Simulation summary

[r2SCAN+U] monoclinic Ni2VO3(PO4) (space group Cm): ΔE_hull = 20 meV per atom, mass density = 4.24 g/cm^3